Computed values

* Co4In4Sn2BiSb (Pm): PET-OMat-S (machine-learned potential) unit cell volume (Z = 1) 244.7 Å³
* Hg3ZnTe4 (R3m): PBEsol unit cell volume (hexagonal axes) 787.8 Å³, number of atoms in the cell 24
* HfSi5Ge6 (Cm): vdW-DF-cx unit cell volume (Z = 2) 505.8 Å³, volume per atom 21.08 Å³
* Ag2CuAuSb2 (P-4m2): vdW-DF2 unit cell volume (Z = 1) 140.5 Å³
* Na2BrCl (P4/mmm): PBEsol unit cell volume (4 atoms) 95.84 Å³, volume per atom 23.96 Å³
* Si3PH (P3m1): r2SCAN+rVV10 unit cell volume (Z = 1) 94.05 Å³
* La9Mg5Ni4 (P4/mmm): r2SCAN unit cell volume 497.3 Å³, number of atoms in the cell 18, volume per atom 27.63 Å³
* Cs3CoF5 (P4/mbm): PBE+U unit cell volume 433.6 Å³, number of formula units Z 2
* HfTiO4 (Pmc2_1): PBE unit cell volume 225.1 Å³, number of atoms in the cell 12, volume per atom 18.76 Å³
* Sc3PdNi2 (P4/mmm): r2SCAN unit cell volume 98.05 Å³, number of atoms in the cell 6
* Mg2ZnN2 (P6_3/mmc): r2SCAN unit cell volume (10 atoms) 137.2 Å³
* Ni3Ir8 (C2/m): r2SCAN unit cell volume 293.0 Å³, number of formula units Z 2
* RbSrCl3 (P4/mbm): PBEsol unit cell volume 328.3 Å³, number of atoms in the cell 10, volume per atom 32.83 Å³
* NaSrBi (F-43m): PBEsol unit cell volume (Z = 4) 454.6 Å³
* simple cubic Bi: r2SCAN+rVV10 unit cell volume (1 atom) 34.03 Å³
* LiNbO3 (P31c): HSE06 unit cell volume 210.8 Å³, number of atoms in the cell 20
* LaPd2Ga (P6_3/mmc): PET-MAD-S 1.6 (machine-learned potential) unit cell volume 163.7 Å³, number of atoms in the cell 8
* BaZr3N4 (R-3m): r2SCAN unit cell volume (hexagonal axes) 333.1 Å³, number of formula units Z 3
* Rb5AuSb2 (R-3m): MACE-MPA-0 (machine-learned potential) unit cell volume (hexagonal axes) 995.2 Å³, number of formula units Z 3
* NaAcS2 (P6_3/mmc): HSEsol unit cell volume (Z = 2) 220.2 Å³
* LuCd3 (Cmcm): r2SCAN unit cell volume 359.2 Å³, number of atoms in the cell 16, volume per atom 22.45 Å³
* La4NiAl3 (Pmm2): SG4 unit cell volume (Z = 1) 211.3 Å³
* BaRh12Si6 (R-3m): r2SCAN unit cell volume (hexagonal axes) 876.7 Å³, number of atoms in the cell 57
* FeCo2Mn (Pmmm): PET-OMat-S (machine-learned potential) unit cell volume (4 atoms) 42.21 Å³, volume per atom 10.55 Å³
* V2RuPt (C2/m): r2SCAN unit cell volume 219.4 Å³, number of formula units Z 4
* O1-NiO2 (P-3m1): PBE+D3(BJ) unit cell volume 30.21 Å³, number of atoms in the cell 3
* C6H4O4N2 (P21/c): r2SCAN+rVV10 unit cell volume (32 atoms) 318.1 Å³
* SrLaPdIn (F-43m): r2SCAN-L unit cell volume 459.9 Å³, number of atoms in the cell 16
* Ta2Te3 (C2/m): optB86b-vdW unit cell volume 524.0 Å³, number of formula units Z 4
* NbVMoSi6 (P2): PBE unit cell volume 123.5 Å³, number of formula units Z 1
* CaSnTe2 (P4/mmm): PET-MAD-S 1.6 (machine-learned potential) unit cell volume 129.4 Å³, number of atoms in the cell 4
* PtNiCuRu (Pmmm): PBEsol unit cell volume 50.46 Å³, number of formula units Z 1, volume per atom 12.62 Å³